Calculated properties

nickel chromium oxide NiCrO3 in P-1 | r2SCAN+U | unit cell volume (10 atoms) 95.90 Å³
GeSe2 in P4_2/mnm | MACE-MPA-0 (machine-learned potential) (remark: doubtful: it relaxed to a cell whose proportions differ from the given one's by over 8%) | unit cell volume 146.3 Å³ | number of formula units Z 2
AgSbH5F in I4mm | SevenNet-0 (machine-learned potential) | unit cell volume 206.4 Å³ | number of atoms in the cell 16
TiSnSi2O8 in Immm | DFT-PBE | unit cell volume 235.0 Å³ | number of atoms in the cell 24